Simulation summary

| compound | symmetry | functional | result | expt. |
|---|---|---|---|---|
| rock-salt TiN | Fm-3m | AM05 | ΔE$_{f}$ -1.82 eV/atom | formation enthalpy -80.5 kcal/mol, or -1.75 eV/atom (face-centred cubic) |
| kesterite ZnAg$_{2}$SiSe$_{4}$ | - | HSE06 | electronic dielectric constant 6.46; refractive index n 2.54; optical anisotropy Δn 0.055; below-gap reflectance 0.190; electronic polarizability 29.7 Å³ per formula unit | - |